{"compound": "a-Sn0.7Zr0.3O2/Si heterojunction", "method": "r2SCAN", "remark": "a learned potential made the glass; this method failed its lab check", "density of the insulating layer [g cm⁻³]": 5.851, "ε_∞ of the gate dielectric": 4.097}